{"formula": "Zr2VNb2N5", "sg": "R3m", "xc": "WC", "unit cell volume (hexagonal axes, Z = 3) [Å³]": 321.6, "volume per atom [Å³]": 10.72}
{"formula": "CsBrCl2", "sg": "Pnma", "xc": "r2SCAN+rVV10", "unit cell volume (16 atoms) [Å³]": 540.8}
{"formula": "MgScPtAu", "sg": "F-43m", "xc": "PET-OMAD-S (machine-learned potential)", "unit cell volume [Å³]": 274.0, "number of atoms in the cell": 16, "volume per atom [Å³]": 17.13}
{"formula": "anatase-type ZrO2", "sg": "I41/amd", "xc": "PBEsol", "unit cell volume [Å³]": 170.3, "number of atoms in the cell": 12}
{"formula": "Li3I2Br", "sg": "Cmc21", "xc": "HSEsol", "unit cell volume (Z = 4) [Å³]": 699.6}
{"formula": "C", "sg": "Fd-3m", "xc": "r²SCAN", "unit cell volume (8 atoms) [Å³]": 45.21}
{"formula": "TiTaAl2", "sg": "Cmmm", "xc": "PBEsol", "unit cell volume (8 atoms) [Å³]": 128.3}
{"formula": "LiIn2AsS2", "sg": "I-4m2", "xc": "N12", "unit cell volume [Å³]": 288.8, "number of atoms in the cell": 12}
{"formula": "AgAu4AlSn2", "sg": "Pmm2", "xc": "PBEsol", "unit cell volume [Å³]": 149.9, "number of atoms in the cell": 8, "volume per atom [Å³]": 18.74}
{"formula": "cubic perovskite BaPbO3", "xc": "PET-OMat-S (machine-learned potential)", "unit cell volume [Å³]": 82.42, "number of atoms in the cell": 5, "volume per atom [Å³]": 16.48}
{"formula": "CuAl", "sg": "Pmmn", "xc": "PET-OMAD-S (machine-learned potential)", "unit cell volume [Å³]": 52.84, "number of atoms in the cell": 4, "volume per atom [Å³]": 13.21}
{"formula": "Y2Co2Ga", "sg": "Immm", "xc": "r²SCAN", "unit cell volume (10 atoms) [Å³]": 188.5}
{"formula": "Al5P2As3", "sg": "I-4m2", "xc": "LDA", "unit cell volume [Å³]": 428.1, "number of formula units Z": 2, "volume per atom [Å³]": 21.41}
{"formula": "Pt5S4", "sg": "P21/c", "xc": "PET-MAD-S 1.6 (machine-learned potential)", "unit cell volume [Å³]": 303.9, "number of formula units Z": 2, "volume per atom [Å³]": 16.88}
{"formula": "ZrSc2Pt3Pd3In3", "sg": "Imm2", "xc": "HSE06", "unit cell volume [Å³]": 423.1, "number of atoms in the cell": 24}
{"formula": "MgCd3S2Se2", "sg": "Fmm2", "xc": "PBEsol", "unit cell volume [Å³]": 825.8, "number of formula units Z": 4}
{"formula": "Na3ScCl6", "sg": "R3", "xc": "PBEsol", "unit cell volume (hexagonal axes, 30 atoms) [Å³]": 731.4}
{"formula": "CaMgNi4", "sg": "F-43m", "xc": "r²SCAN", "unit cell volume (24 atoms) [Å³]": 335.0, "volume per atom [Å³]": 13.96}
{"formula": "2H-YCuO2", "sg": "P63/mmc", "xc": "PBEsol", "unit cell volume [Å³]": 120.2, "number of atoms in the cell": 8}
{"formula": "Sn2SSe", "sg": "C2/m", "xc": "PBEsol", "unit cell volume [Å³]": 399.5, "number of formula units Z": 4}
{"formula": "Heusler Ru2MnSi", "sg": "Fm-3m", "xc": "PBE", "unit cell volume [Å³]": 206.4, "number of formula units Z": 4, "volume per atom [Å³]": 12.90}
{"formula": "KCoF4", "sg": "Cmcm", "xc": "r2SCAN+U", "unit cell volume (Z = 4) [Å³]": 403.7}
{"formula": "LaRu2P2", "sg": "Fmmm", "xc": "r²SCAN", "unit cell volume [Å³]": 356.2, "number of atoms in the cell": 20, "volume per atom [Å³]": 17.81}
{"formula": "Mn2FePtPd8", "sg": "Cm", "xc": "PBEsol", "unit cell volume (24 atoms) [Å³]": 341.1, "volume per atom [Å³]": 14.21}
{"formula": "GeH3BCl5NSi", "sg": "P21/m", "xc": "LDA", "unit cell volume (24 atoms) [Å³]": 429.4}
{"formula": "RuLiZn2", "sg": "Fm-3m", "xc": "PET-MAD-S 1.6 (machine-learned potential)", "unit cell volume [Å³]": 212.1, "number of atoms in the cell": 16, "volume per atom [Å³]": 13.25}
{"formula": "Ag6PdF8", "sg": "P-31m", "xc": "r²SCAN", "unit cell volume [Å³]": 218.1, "number of atoms in the cell": 15}
{"formula": "CuPdCl4", "sg": "C2/m", "xc": "r2SCAN+U+rVV10", "unit cell volume (12 atoms) [Å³]": 288.2, "volume per atom [Å³]": 24.02}
{"formula": "SrCa2UN4", "sg": "Fmm2", "xc": "r²SCAN", "unit cell volume [Å³]": 502.7, "number of formula units Z": 4}
{"formula": "Ti2MoCN2", "sg": "I4mm", "xc": "PET-OMat-S (machine-learned potential)", "unit cell volume (Z = 2) [Å³]": 120.0}
{"formula": "LaNiZnSn2", "sg": "P4/nmm", "xc": "r²SCAN", "unit cell volume (Z = 2) [Å³]": 215.8, "volume per atom [Å³]": 21.58}
{"formula": "C14H20O4", "sg": "P-1", "xc": "r2SCAN+rVV10", "unit cell volume [Å³]": 562.4, "number of atoms in the cell": 76, "volume per atom [Å³]": 7.400}